[r2SCAN+rVV10] EuIBr (space group P3m1) (remark: the magnetic order is undecided): largest atomic moment = 6.90 μB, magnetisation = 0.69 T, lead of parallel spins over the best other order = 0.0 meV per magnetic atom
[DFT (r2SCAN)] NiWZr2Si2 (space group P-62m): energy of formation = -0.7 eV/atom
[r2SCAN+D4] cubic sodium monosulfide: computed band gap = 3.1 eV
[bond-order (force field)] ZnCdTe2 (space group P3m1), ε_[1-100] = -0.8%, uniaxial: energy relative to the unstrained cell = 0.125 meV/atom, uniaxial stress, positive in tension = -0.260 GPa
[DFT (PBEsol)] SnTiMg2O6 (space group R3): density = 4.794 g/cm³, mean distance to the nearest neighbour = 1.974 Å, lattice constant a = 5.171 Å, lattice constant c = 13.96 Å, mean distance from Ti to its 6 nearest neighbours = 1.989 Å, mean distance from Sn to its 6 nearest neighbours = 2.087 Å
[DFT (r2SCAN)] gamma-CuI (space group F-43m): net moment = 0.0 μB/atom
[DFT (r2SCAN)] LuMoO5H (space group P21/c): net moment = 0.0 μB/atom
[PBEsol+DMFT at 600 K with a fixed double counting] Ga2NiCo2 (space group I4/mmm), double counting: fixed, kelvin: 600: magnetic ions' share of the states at the poorer edge of the gap by DMFT, taken as 0 if there is no gap or a wide band sets it = 0.0 %
[PET-MAD, harmonic (on a structure that the potential relaxed and DFT didn't)] SrCsP (space group P4/nmm), element: Cs: lowest optical phonon at Γ (negative if imaginary) by a learned potential = 37 cm⁻¹, highest phonon at Γ without the LO shift by a learned potential = 199 cm⁻¹, lowest phonon among the waves that double the cell (negative if imaginary) by a learned potential = 7 cm⁻¹, most imaginary phonon (negative, or 0 if there is none) by a learned potential = 0 cm⁻¹, top of the phonon spectrum by a learned potential = 246 cm⁻¹, mean phonon frequency by a learned potential = 113 cm⁻¹
[DFT (r2SCAN)] KMgPO4·H2O (space group Pmn21): net moment = 0.0 μB/atom
[DFT (PBEsol)] Pt2Ga3 (space group P-3m1), on the lattice of Pt2Cu3: density of states within about 0.2 eV of the Fermi level = 0.212 states/eV per atom, Drude plasma energy (mean over directions) = 5.680 eV, Drude plasma energy (in the basal plane) = 6.199 eV, Drude plasma energy (along c) = 4.465 eV, resistivity times mean free path, ρλ (mean over directions) = 14.42 10⁻¹⁶ Ω m², resistivity times mean free path, ρλ (in the basal plane) = 12.36 10⁻¹⁶ Ω m²
[DFT (PBEsol)] GaCoLa2O6 (space group R-3), temperature: 300: share of the heat-carrying phonons' scattering that is by four-phonon collisions at 300 K by the Boltzmann equation in PBEsol = 20 %, free path beyond which half of the heat is carried at 300 K by the Boltzmann equation in PBEsol = 2.1 nm
[DFT (r2SCAN)] BaZrO3 (barium zirconium oxide) (space group Imma): static permittivity = 53; vs experiment: BaZrO3 (Pm-3m): static permittivity 40 (ceramic, at 7 GHz)
[r2SCAN+rVV10] sodalite-type Ga3Li4Si3O12Cl (remark: without LO-TO splitting): top optical phonon = 1020 cm-1
[DFT (PBEsol)] cubic lanthanum titanium trioxide (space group Pm-3m): density of states within about 0.4 eV of the Fermi level = 0.434 states/eV per atom
[DFT (PBE)] Al8Pt5Ni3 (space group Pm-3m): net moment = 0.0 μB/atom